Simulation summary

Crystal; Space group; Functional; Magnetization μ_0M (r2SCAN) [T]; Magnetic anisotropy field μ₀H_K calculated self-consistently with r²SCAN [T]; Theoretical limit of the maximum energy product (self-consistent r2SCAN) [kJ/m³]; Hardness parameter κ from self-consistent r2SCAN calculations
Fe2Ni7; P-31m, no. 162; r2SCAN; 1.28; 1.16; 324; 0.68